DFT results

compound & symmetry & theory & net magnetic moment μ [μB per atom] \\
\hline
GeS2 (germanium(IV) sulfide) & I-42d & PBE & 0.00 \\